Task: estimate the HSE06 result for Cs2BiWO4(PO4) (space group Ibca).
Answer: calculated smallest direct gap 5.48 eV, calculated electronic band gap Eg with SOC included 4.66 eV and calculated minimum direct band gap with spin-orbit coupling 4.73 eV

Q: What does HSE06 give for KCaHoBr6 (space group P-31c) (remark: 4f levels left out)?
A: The calculated smallest direct gap is 5.84 eV.